Calculated properties

Q: What does DFT-r2SCAN give for Rh8Pd5Te5 (space group I4/m)?
A: The net magnetization is 0.00 μ_B/atom.

Task: estimate the LDA result for In impurity in Ir at 175 °C and −0.3 GPa (remark: positive pressure is hydrostatic tension).
Answer: Eb(solute–vacancy) 0.288 eV, solute relaxation volume 4.22 Å^3, effective attempt frequency 2.80 THz and common logarithm of the diffusion constant of the solute in cm²/sec -47.06

Q: What does r²SCAN+rVV10 give for trigonal LaAgCdP2 (space group P3m1, no. 156) (remark: without LO-TO splitting)?
A: The maximum zone-center phonon frequency (no LO-TO splitting) is 287 cm-1.

Q: What does rev-vdW-DF2 give for an atomically thin sheet of orthorhombic Ge2SSe (space group Pmc21, no. 26) (1L)?
A: The cleavage energy is 0.50 J m⁻².

Task: estimate the DFT-r2SCAN result for LiCa3SbO6 (space group R-3c).
Answer: density 4.16 g/cm³, signed distance to the hull of all other phases (positive above) -18 meV per atom and E_coh 5.15 eV atom⁻¹

Task: estimate the r²SCAN+rVV10 result for orthorhombic Hg3Ga2Te5Br2 (space group Amm2, no. 38).
Answer: volume per atom 32.7 Å3/atom

Task: estimate the DFT-PBE result for SnSb (space group P4/mmm).
Answer: electronic density of states near the Fermi level (within about 0.2 eV) 0.559 states/eV per atom

Task: estimate the r²SCAN+U result for AlMoO4 (space group P-1).
Answer: enthalpy of formation -2.53 eV atom⁻¹

Task: estimate the DFT (LDA) result for a sheet of MoSTe (space group R3m) (2 layers).
Answer: cleavage energy 0.40 J m⁻²

Q: What does DD-r²SCANH with spin-orbit coupling give for cubic double perovskite Cs2AgInBr6?
A: The energy by which the lowest direct gap exceeds the band gap with the DD-r2SCANH functional is 0.00 eV.

Task: estimate the PBEsol with the coupling to phonons result for cubic AuCdPb (space group F-43m, no. 216).
Answer: Sommerfeld coefficient 3.41 mJ/(mol K²)

Experiment gives unstrained ZnO (P63mc) a thermal conductivity of 60 W/(m K) (ceramic, 298 K, 0.5% porosity) and a thermal conductivity of 54 W/(m K) (single crystal, along c, 300 K). Experiment gives unstrained ZnO (wurtzite, P63mc) a thermal conductivity of 60 W/(m K) (in the basal plane).
Task: estimate the DFT-PBEsol result for ZnO (+3.6% (0001) biaxial strain).
Answer: softest optical mode frequency at q = 0 (negative if unstable) 95.38 cm-1, mean phonon thermal conductivity κph at a temperature of 300 K 40.23 W/m-K, 300 K lattice thermal conductivity (LTC) transverse to the c axis 40.58 W/m-K, κph ∥ c at 300 K 39.55 W/m-K and isotopically pure lattice thermal conductivity κ_pure at 300 K, averaged over x, y and z 43.23 W/m-K

Q: What does DFT-PBEsol give for LuAl2GaO6 (space group R3)?
A: The softest optical mode frequency at q = 0 (negative if unstable) is 146.7 cm-1.

Q: What does DFT-r2SCAN give for trigonal Fe4IrP (space group P-3m1, no. 164)?
A: The density is 10.27 g/cm³, the E_coh is 4.97 eV atom⁻¹ and the N(EF) is 0.503 per eV per atom.

Task: estimate the DFT-r2SCAN result for hexagonal LiScSn (space group P63/mmc, no. 194).
Answer: enthalpy of formation -0.58 eV atom⁻¹

Task: estimate the the Bethe-Salpeter equation (on r²SCAN's bands) result for orthorhombic SrMgH4 (space group Cmc21, no. 36).
Answer: BSE-calculated electron–hole binding energy of the lowest-lying spin-singlet exciton 0.641 eV, first bright exciton energy above S1 0.000 meV, energy of the first non-dark singlet exciton relative to the lowest singlet 0.000 meV, total oscillator strength per unit volume of the lowest-energy bright exciton 0.16 per nm³, first bright exciton's oscillator strength in its most strongly absorbed polarisation 0.5 per nm³ and exciton singlet–triplet splitting 147.6 meV